DFT results

Q: What does DFT-r2SCAN give for orthorhombic MgAu$_2$ (Cmcm, orthorhombic)?
A: The absorption of a small sphere in water (400 to 700 nm) is 33 μm²/μm³ and the absorption of a small sphere in water (700 to 1350 nm) is 2.4 μm²/μm³.